{"formula": "PbTi4(PO4)6", "sg": "R-3", "case": "electrons", "xc": "HSE06 + spin-orbit coupling", "remark": "The electrons are so heavy that they may hop rather than move in bands, which the calculation assumes", "thermoelectric power at 300 K and a carrier density of 1e+18 cm⁻³ [uV/K]": -814, "thermoelectric power at 300 K and a carrier density of 1e+19 cm⁻³ [uV/K]": -616, "thermoelectric power at 300 K and a carrier density of 1e+20 cm⁻³ [uV/K]": -418, "thermoelectric power at 300 K and a carrier density of 1e+21 cm⁻³ [uV/K]": -225}
{"formula": "Cu6Pb", "sg": "R-3m", "xc": "PET-MAD-S 1.6 (machine-learned potential)", "E_f [eV per atom]": 0.16}
{"formula": "BaCrS2", "sg": "P4/nmm", "case": "at 300 kelvin", "xc": "r2SCAN", "50% quantile of the κ_L-weighted phonon frequency distribution for a 100 nm grain size [cm⁻¹]": 68, "90% quantile of the κ_L-weighted phonon frequency distribution for a 100 nm grain size [cm⁻¹]": 222}
{"formula": "K2CsOI", "sg": "P4/mmm", "xc": "PBEsol", "lowest q = 0 optical phonon frequency ν_opt (minus sign if imaginary) [cm⁻¹]": 26.90}
{"formula": "cubic CoSe2", "sg": "Pa-3", "xc": "r2SCAN + spin-orbit coupling", "orbital moment per Co atom (M ∥ a) [μB]": 0.044, "orbital moment per Se atom (M ∥ a) [μB]": 0.004}
{"formula": "Ho(SeO3)F", "sg": "P21/c", "case": "at 600 kelvin", "xc": "r2SCAN", "frequency below which phonons contribute 50% of κ_L [cm⁻¹]": 51, "frequency below which phonons contribute 90% of κ_L [cm⁻¹]": 211}
{"formula": "Ca3PN3", "sg": "P4/mmm", "xc": "HSE06", "average volume per atom [Å³ per atom]": 15.5}
{"formula": "beta-V2O5", "sg": "P21/m", "case": "Fe on V's site, site 2e at 0.2 0.25 0.4", "xc": "r2SCAN+rVV10 with HSE06 band edges", "remark": "further charges may be stable", "zero-phonon line (ZPL) for hole capture at q = -1 [eV]": 1.80, "relaxation energy for hole capture in charge state -1 [eV]": 0.86, "mean phonon energy E_ph for capture of a hole by the -1 charge state [meV]": 64, "lower-bound estimate of the Huang–Rhys parameter S for hole trapping in charge state -1": 13.5, "classical energy barrier for hole capture by multiphonon emission at charge -1 [eV]": 0.25, "PL band maximum ħω_max for radiative capture of a VBM hole in charge state -1 [eV]": 0.94}